Simulation summary

Crystal  Space group  Theory  Remark  Result
Cd8Mg  I4/mmm  HISS  -  cell volume V (Z = 2) 392.0 Å³; volume per atom 21.78 Å³
Sb4Se7Sn  P-3m1  DFT (LDA)  -  volume of the conventional unit cell (Z = 1) 303.0 Å³
Ba5CAs2  P1  DFT (r2SCAN)  -  unit cell volume (Z = 8) 2518 Å³
Cd3Pb2SeTe4  Immm  SevenNet-0 (machine-learned potential)  -  unit cell volume 610.6 Å³; number of atoms in the cell 20
Co8ZnCdSi6  R3  DFT (PBEsol)  -  unit cell volume (hexagonal axes) 543.2 Å³; number of formula units Z 3
Co5CuIn6  Cmmm  DFT (r2SCAN)  doubtful  volume of the conventional unit cell 370.2 Å³; number of formula units Z 2
BaCuIn2  Cmcm  DFT (r2SCAN)  -  unit cell volume (16 atoms) 435.7 Å³; volume per atom 27.23 Å³
GdSbSc  P4/nmm  MACE-MPA-0 (machine-learned potential)  -  unit cell volume 156.5 Å³; number of atoms in the cell 6
CoNi15  P4/mmm  DFT (r2SCAN)  -  conventional cell volume (16 atoms) 168.8 Å³
antifluorite dicalcium silicide  -  SCAN  -  unit-cell volume 365.6 Å³; number of atoms in the cell 12
NiTa7  P4/mmm  PET-OMat-S (machine-learned potential)  -  volume of the unit cell (8 atoms) 139.1 Å³
FeC6O4Cl2·3H2O  C2/c  r2SCAN+U+rVV10  -  conventional cell volume 922.2 Å³; number of atoms in the cell 88; volume per atom 10.48 Å³
BiCdLi  F-43m  r2SCAN+rVV10  -  unit-cell volume (Z = 4) 316.7 Å³
NbRu4Ti3  Pmmm  PET-MAD-S 1.6 (machine-learned potential)  -  cell volume V 119.7 Å³; number of atoms in the cell 8; volume per atom 14.97 Å³
NiCu  Pm-3m  hybrid DFT (HSE06)  -  unit cell volume (Z = 1) 23.07 Å³
KTe2Tl  I4/mcm  hybrid DFT (HSE06)  -  conventional cell volume (Z = 4) 574.4 Å³; volume per atom 35.90 Å³